We ran r2SCAN meta-GGA on TiSi15C16 (space group #156) and found that its density is 3.27 g/cm³, its energy above competing phases is 78 meV/atom and its cohesive energy is 6.41 eV/atom.